- melilite-type Nd$_{2}$Be$_{2}$SiO$_{7}$: r2SCAN meta-GGA position of the strongest infrared absorption band 937 cm-1, absolute infrared intensity of the most intense band 1978 km/mol, total infrared absorption intensity 9923 km/mol, largest ω$_{LO}$ among the polar modes 1075 cm-1
- MgZn$_{2}$WO$_{6}$ (R3, #146): r2SCAN meta-GGA position of the strongest infrared absorption band 381 cm-1, absolute infrared intensity of the most intense band 2504 km/mol, total infrared absorption intensity 9750 km/mol, largest ω$_{LO}$ among the polar modes 847 cm-1
- PdP$_{3}$O$_{9}$ (P$\bar{1}$, #2): r2SCAN and HSE06 position of the strongest infrared absorption band 924 cm-1, absolute infrared intensity of the most intense band 1987 km/mol, total infrared absorption intensity 12670 km/mol, largest ω$_{LO}$ among the polar modes 1283 cm-1
- BiAuSeS (R3m, #160): r2SCAN+rVV10 and r2SCAN position of the strongest infrared absorption band 192 cm-1, absolute infrared intensity of the most intense band 479 km/mol, total infrared absorption intensity 1100 km/mol, largest ω$_{LO}$ among the polar modes 383 cm-1
- AlAs$_{3}$O$_{9}$ (Cc, #9): r2SCAN meta-GGA position of the strongest infrared absorption band 850 cm-1, absolute infrared intensity of the most intense band 1089 km/mol, total infrared absorption intensity 8783 km/mol, largest ω$_{LO}$ among the polar modes 1040 cm-1
- CaCrSi4O10 (P4/ncc): r2SCAN+U and HSE06 position of the strongest infrared absorption band 1059 cm-1, absolute infrared intensity of the most intense band 2587 km/mol, total infrared absorption intensity 12409 km/mol, largest ω$_{LO}$ among the polar modes 1288 cm-1
- RuGe$_{4}$P$_{4}$ (P1, #1): r2SCAN meta-GGA position of the strongest infrared absorption band 226 cm-1, absolute infrared intensity of the most intense band 362 km/mol, total infrared absorption intensity 1992 km/mol, largest ω$_{LO}$ among the polar modes 420 cm-1
- potassium gallium disulfide (KGaS$_{2}$) (C2/c, #15): r2SCAN meta-GGA position of the strongest infrared absorption band 310 cm-1, absolute infrared intensity of the most intense band 210 km/mol, total infrared absorption intensity 1021 km/mol, largest ω$_{LO}$ among the polar modes 397 cm-1